Calculated properties

crystal; symmetry; case; functional; remark; result
CuMgRhF6; P42nm, tetragonal; 300 K; r²SCAN; -; "cutoff frequency for 50% of the phonon heat transport in 100 nm grains 63 cm^-1; cutoff frequency for 90% of the phonon heat transport in 100 nm grains 157 cm^-1"
Zn3SeS2; Cc, monoclinic; -; strained cells' levels (r2SCAN, without spin-orbit coupling); -; deformation potential constant E1 for electrons 6.6 eV
Y3Cu3Sb4; I-43d, cubic; hole transport; HSE06 with spin–orbit coupling; -; "absolute Seebeck coefficient S(T = 900 K) at doping level N = 1e+18 cm⁻³ -89 μV/K; absolute Seebeck coefficient S(T = 900 K) at doping level N = 1e+19 cm⁻³ 238 μV/K; absolute Seebeck coefficient S(T = 900 K) at doping level N = 1e+20 cm⁻³ 284 μV/K; absolute Seebeck coefficient S(T = 900 K) at doping level N = 1e+21 cm⁻³ 112 μV/K"
YScO2Se; P21/m, monoclinic; Zr_Sc; r2SCAN with HSE06 band edges; further charges may be stable; "zero-phonon energy for hole capture at a centre of charge 0 2.84 eV; Franck-Condon shift dFC for capture of a hole by a center of charge 0 0.46 eV; mean phonon energy ħω for hole capture at q = 0 62 meV; lower bound on the HR factor for hole capture at charge 0 7.5; classical barrier height Eb for nonradiative h⁺ capture at q = 0 3.09 eV; photoluminescence peak energy for radiative recombination of a valence-band hole with the defect in charge state 0 2.38 eV"